r2SCAN gives the (331) surface of CoScTe in F-43m, No. 216 (no spin) (remark: may be polar) a surface formation energy of 1.39 J/m^2.